Simulation summary

Y3Zn2Si4 (C2/m, No. 12), Y_i^0 center, 27-site supercell by r²SCAN → density of electronic states g(E) within roughly 0.4 eV on either side of the Fermi level 0.333 states/eV per atom
W2SeO5 (I4/mmm, No. 139) by r²SCAN → density of electronic states g(E) within roughly 0.4 eV on either side of the Fermi level 0.389 states/eV per atom, maximum zone-centre phonon frequency ω_max of the modelled cell 890.5 cm^-1